Calculated properties

| Crystal | Symmetry | Functional | r²SCAN bandgap including SOC [eV] |
|---|---|---|---|
| C7H5N | C2/c, no. 15 | r2SCAN with spin–orbit coupling | 3.51 |
| Al7ScN8 | Cm, no. 8 | r2SCAN with spin–orbit coupling | 4.64 |
| Ca3SrF8 | Pm-3m, no. 221 | r2SCAN with spin–orbit coupling | 7.78 |
| CaLaO4B | Pnma, no. 62 | r2SCAN with spin–orbit coupling | 4.38 |
| NaBaSeF | P4/nmm | r2SCAN with spin–orbit coupling | 3.40 |
| SnSbSe | R-3m, no. 166 | r2SCAN with spin–orbit coupling | 0.08 |
| InSb3P6O24 | Pc, no. 7 | r2SCAN with spin–orbit coupling | 3.76 |
| LuSAt | Pmmn | r2SCAN with spin–orbit coupling | 1.94 |